DFT results

With r²SCAN, we obtain for the aluminum oxide Al5O8 [P63mc] an entropy of lattice vibrations at 50 K of 3 J/(mol K), an entropy of lattice vibrations at 100 K of 18 J/(mol K), an entropy of lattice vibrations at 200 K of 82 J/(mol K), an entropy of lattice vibrations at 298 K of 155 J/(mol K), an entropy of lattice vibrations at 600 K of 335 J/(mol K) and an entropy of lattice vibrations at 1000 K of 489 J/(mol K).
Calculations on La2ScPd3Ga4 intermetallic [P-4m2] with r²SCAN yield an energy above hull (E_hull) of 83 meV per atom, an atomisation energy per atom of 4.35 eV atom⁻¹, a total density of states (TDOS) at EF of 0.71 per eV per atom, a Sommerfeld parameter γ from the bare DOS at EF of 16.7 mJ/(mol K²) and a volumetric mass density of 7.43 g/cm^3.
Calculations on MgO [R-3m] with r²SCAN yield a heat capacity Cv at 50 K of 1.0 J/(mol K), a heat capacity Cv at 100 K of 8.4 J/(mol K), a heat capacity Cv at 200 K of 27.0 J/(mol K), a heat capacity Cv at 298 K of 36.8 J/(mol K), a heat capacity Cv at 600 K of 46.0 J/(mol K) and a heat capacity Cv at 1000 K of 48.4 J/(mol K). In the lab, MgO (phase not stated) shows a heat capacity of 37.4 J/(mol K) (273 to 373 K, mean over 0 to 100 C).
With r²SCAN, we obtain for ordered Ba0.5Ca0.5Pt5 [Pmmm] an energy above hull (E_hull) of 5 meV per atom, an atomisation energy per atom of 5.65 eV atom⁻¹, a total density of states (TDOS) at EF of 0.54 per eV per atom, a Sommerfeld parameter γ from the bare DOS at EF of 7.68 mJ/(mol K²), a volumetric mass density of 15.69 g/cm^3 and a formation energy per atom including spin-orbit coupling of -0.545 eV atom⁻¹.
Calculations on the magnesium iridium boride MgIr3B [R-3m] with r²SCAN yield an energy above hull (E_hull) of 62 meV per atom, an atomisation energy per atom of 6.19 eV atom⁻¹, a total density of states (TDOS) at EF of 0.58 per eV per atom, a Sommerfeld parameter γ from the bare DOS at EF of 6.80 mJ/(mol K²), a volumetric mass density of 14.74 g/cm^3 and a formation energy per atom including spin-orbit coupling of -0.321 eV atom⁻¹.
With PBEsol+DMFT, we obtain for niobium disulfide (NbS2) [R-3m] a Sommerfeld parameter γ of 5.103 mJ/(mol K²). When NbS2 (2H, P63/mmc) is measured, the Sommerfeld coefficient is 18 mJ/(mol K²) (approximate value).
With r²SCAN, we obtain for ZrNiRuGa intermetallic [F-43m] an energy above hull (E_hull) of 78 meV per atom, an atomisation energy per atom of 5.39 eV atom⁻¹, a total density of states (TDOS) at EF of 0.57 per eV per atom, a Sommerfeld parameter γ from the bare DOS at EF of 5.40 mJ/(mol K²) and a volumetric mass density of 8.99 g/cm^3.
Calculations on the rubidium iron iridium arsenide RbFeIrAs2 [I-4m2] with PBEsol+DMFT yield a Sommerfeld parameter γ of 11.315 mJ/(mol K²).
With r2SCAN+rVV10, we obtain for glassy C:H (48 at.% H, 1.693 g/cm3) (remark: a learned potential made the glass) a vibrational entropy S_vib at 300 K of 0.649 k_B per atom and a zero point energy EZP of 236 meV per atom.
With r²SCAN, we obtain for the scandium rhodium germanide Sc3Rh4Ge [P4/mmm] an energy above hull (E_hull) of 39 meV per atom, an atomisation energy per atom of 5.68 eV atom⁻¹, a total density of states (TDOS) at EF of 0.43 per eV per atom, a Sommerfeld parameter γ from the bare DOS at EF of 8.08 mJ/(mol K²) and a volumetric mass density of 8.20 g/cm^3.
Calculations on C15 TaV2 ((111)-plane biaxial strain: -1.6%) with PBEsol+DMFT yield a Sommerfeld parameter γ of 13.950 mJ/(mol K²).
With PBEsol+DMFT, we obtain for ε-niobium nitride (NbN) a Sommerfeld parameter γ of 3.630 mJ/(mol K²). In the lab, NbN (phase not stated) shows a Sommerfeld coefficient of 2.6 mJ/(mol K²) (low-temperature specific heat).
With PBEsol+DMFT, we obtain for CuInNiSn2 intermetallic [P3m1] a Sommerfeld parameter γ of 5.325 mJ/(mol K²).
Calculations on Ag6SbBr12 [R-3] with r2SCAN+rVV10 yield an energy above hull (E_hull) of 40 meV per atom, an atomisation energy per atom of 2.48 eV atom⁻¹, a total density of states (TDOS) at EF of 0.36 per eV per atom, a Sommerfeld parameter γ from the bare DOS at EF of 16.0 mJ/(mol K²), a volumetric mass density of 5.44 g/cm^3 and a formation energy per atom including spin-orbit coupling of -0.392 eV atom⁻¹.
Calculations on TlNp2Br8 [P-1] with r2SCAN+U yield an energy above hull (E_hull) of 52 meV per atom, a total density of states (TDOS) at EF of 0.31 per eV per atom, a Sommerfeld parameter γ from the bare DOS at EF of 8.1 mJ/(mol K²), a volumetric mass density of 6.40 g/cm^3 and an electronic density of states N(EF) with SO coupling of 0.40 per eV per atom.
With r²SCAN, we obtain for the manganese germanide Mn11Ge8 [Pnma] an energy above hull (E_hull) of 27 meV per atom, an atomisation energy per atom of 3.66 eV atom⁻¹, a total density of states (TDOS) at EF of 0.45 per eV per atom, a Sommerfeld parameter γ from the bare DOS at EF of 19.9 mJ/(mol K²) and a volumetric mass density of 7.35 g/cm^3. When Mn11Ge8 (Pnma) is measured, the density is 7.38 g/cm³ (orthorhombic).
Calculations on Pt9AgGa2 intermetallic [P4/mmm] with r²SCAN yield an energy above hull (E_hull) of 51 meV per atom, an atomisation energy per atom of 5.26 eV atom⁻¹, a total density of states (TDOS) at EF of 0.94 per eV per atom, a Sommerfeld parameter γ from the bare DOS at EF of 26.5 mJ/(mol K²), a volumetric mass density of 18.26 g/cm^3 and a formation energy per atom including spin-orbit coupling of -0.256 eV atom⁻¹.
With PBEsol+DMFT, we obtain for the samarium iridium palladium silicide Sm2Ir3PdSi4 [P-4m2] a Sommerfeld parameter γ of 15.13 mJ/(mol K²).
With r²SCAN, we obtain for AgCuPO4 [P21/c] an entropy of lattice vibrations at 50 K of 19.6 J/(mol K), an entropy of lattice vibrations at 100 K of 53.2 J/(mol K), an entropy of lattice vibrations at 200 K of 111.3 J/(mol K), an entropy of lattice vibrations at 298 K of 156.8 J/(mol K), an entropy of lattice vibrations at 600 K of 256.2 J/(mol K) and an entropy of lattice vibrations at 1000 K of 338.8 J/(mol K).
With r²SCAN, we obtain for YNiCuIn intermetallic [F-43m] an energy above hull (E_hull) of 100 meV per atom, an atomisation energy per atom of 4.10 eV atom⁻¹, a total density of states (TDOS) at EF of 0.64 per eV per atom, a Sommerfeld parameter γ from the bare DOS at EF of 6.00 mJ/(mol K²) and a volumetric mass density of 7.76 g/cm^3.
Calculations on Co2(TeO3)Cl2 [P21/m] with r2SCAN+U+rVV10 yield a heat capacity Cv at 50 K of 38.4 J/(mol K), a heat capacity Cv at 100 K of 91.2 J/(mol K), a heat capacity Cv at 200 K of 144.0 J/(mol K), a heat capacity Cv at 298 K of 167.2 J/(mol K), a heat capacity Cv at 600 K of 189.6 J/(mol K) and a heat capacity Cv at 1000 K of 196.0 J/(mol K).
Calculations on Y2Cu3Ga6 [P-62m] with r²SCAN yield an energy above hull (E_hull) of 57 meV per atom, an atomisation energy per atom of 3.81 eV atom⁻¹, a total density of states (TDOS) at EF of 0.50 per eV per atom, a Sommerfeld parameter γ from the bare DOS at EF of 13.1 mJ/(mol K²) and a volumetric mass density of 6.77 g/cm^3.
With PBEsol+DMFT, we obtain for Co3Ge2 [R-3m] a Sommerfeld parameter γ of 33.760 mJ/(mol K²).
Calculations on Y2NiGa3 intermetallic [Cm] with r²SCAN yield an energy above hull (E_hull) of 33 meV per atom, an atomisation energy per atom of 4.27 eV atom⁻¹, a total density of states (TDOS) at EF of 0.39 per eV per atom, a Sommerfeld parameter γ from the bare DOS at EF of 5.52 mJ/(mol K²) and a volumetric mass density of 6.48 g/cm^3.